Formula; Space group; System; Functional; Remark; Result
Bi₁₀Mo₃O₂₄; C2, no. 5; p-type transport; r2SCAN + spin-orbit coupling; The holes are so heavy that they may hop rather than move in bands, which the calculation assumes; "highest power factor normalised by the relaxation time at room temperature 3.8 ×10¹⁰ W/(m K² s); highest power factor normalised by the relaxation time at 600 K 5.6 ×10¹⁰ W/(m K² s); highest power factor normalised by the relaxation time at 900 K 6.8 ×10¹⁰ W/(m K² s)"
AgAuTeSe3; P21/m; -; r2SCAN+rVV10; -; elastic tensor component C46 6.7 GPa